Computed values

Formula  Symmetry  Theory  Cell volume (hexagonal axes, 36 atoms) [Å³]
BaCa<sub>3</sub>Pt<sub>6</sub>Cu<sub>2</sub>  R3m  SevenNet-0 (machine-learned potential)  696.0